Calculations on TiTa2S2Se4 in P3m1 with rev-vdW-DF2 yield a volume of the conventional unit cell (9 atoms) of 194.7 Å³.
Calculations on Pd5Hg in No. 8 with DFT-LDA yield a unit cell volume of 535.3 Å³ and a number of atoms in the cell of 36.
With r²SCAN, we obtain for YCo3B2 in No. 191 a conventional cell volume of 64.50 Å³ and a number of formula units Z of 1.
With GGA-PBEsol, we obtain for tungsten mononitride in No. 186 a conventional cell volume (4 atoms) of 46.35 Å³.
With PET-OMAD-S+D3(BJ) (machine-learned potential), we obtain for rhombohedral ScCuO2 a volume of the conventional unit cell (hexagonal axes, Z = 3) of 147.3 Å³.
Calculations on Li2C3Se in R32 with r²SCAN yield a conventional cell volume (hexagonal axes, 36 atoms) of 523.8 Å³.
Calculations on LiTlBr4 in P21/c with r2SCAN+rVV10 yield a cell volume of 707.8 Å³ and a number of formula units Z of 4.
With SevenNet-0 (machine-learned potential), we obtain for silver thioarsenite in No. 15 a unit cell volume of 1276 Å³ and a number of atoms in the cell of 56.
Calculations on TiNiPt2 in No. 123 with r²SCAN yield a cell volume of 55.64 Å³ and a number of formula units Z of 1.
Calculations on LaFeSi in No. 129 with r2SCAN+rVV10 yield a conventional cell volume (Z = 2) of 122.0 Å³ and a volume per atom of 20.34 Å³.
Calculations on Ir4Co in No. 87 with PET-OMat-S (machine-learned potential) yield a volume of the conventional unit cell (Z = 2) of 138.1 Å³.
Calculations on Rb6Fe2Ge5As7 in No. 8 with r²SCAN yield a conventional cell volume (40 atoms) of 1107 Å³.